First-principles data

| Crystal | Space group | Functional | Cell volume V (12 atoms) [Å³] |
|---|---|---|---|
| monoclinic WGe2 | C2/m, no. 12 | DFT-r2SCAN | 203.8 |